Computed values

Crystal; Symmetry; Method; Result
Al2B3N3P2; I-4m2; PET-OMat-S (machine-learned potential); "volume of the conventional unit cell 200.5 Å³; number of atoms in the cell 20"
Sr2SnO3F2; P4/nmm, tetragonal; r²SCAN; "unit cell volume (Z = 2) 243.4 Å³; volume per atom 15.22 Å³"